First-principles data

Calculations on rhombohedral Cs₄BiNbI₁₂ (#166) with PBE yield a unit cell volume (hexagonal axes) of 2700 Å³, a number of formula units Z of 3 and a volume per atom of 50.00 Å³.